formula & symmetry & functional & alloy formation enthalpy from the P21/m parent compounds CaAl$_2$O$_4$ and CaIn$_2$O$_4$ [meV atom⁻¹] \\
\hline
monoclinic InAlCaO$_4$ & P2$_1$/m, #11 & rMS-RPBEl & 31.1 \\